Computed values

Task: estimate the DFT (r2SCAN) result for the W-Fe-Ru-Ir compound WFeRuIr (#47).
Answer: density of states at the Fermi level with spin-orbit coupling 0.63 per eV per atom and cohesive energy with SOC 6.24 eV/atom

Q: What does DFT (r2SCAN) give for Y2FeIr4P3 (P-4m2)?
A: The NN Ir–P separation is 2.26 Å, the NN Fe–Ir separation is 2.40 Å and the NN Y–P separation is 3.07 Å.

Task: estimate the DFT (r2SCAN) result for Ba2BN2F (#62) (T/K = 300).
Answer: median speed of heat-carrying phonons 1.8 km/s

Task: estimate the r2SCAN shifted to the HSE06 gap result for Ca2BiInO6 (calcium bismuth indium oxide) (#148).
Answer: calculated excess of the optical onset over the energy gap 0.31 eV, direct absorption onset at α = 10 μm⁻¹ 3.19 eV, coefficient of direct absorption for 589 nm light 0.00 per μm and photovoltaic efficiency limit of a 0.5 μm film from direct optical transitions 7.7 %